Simulation summary

| formula | symmetry | functional | unit cell volume [Å³] | number of formula units Z | volume per atom [Å³] |
|---|---|---|---|---|---|
| InAl2Ga2PAs4 | Cm | HSE | 468.4 | 2 | 23.42 |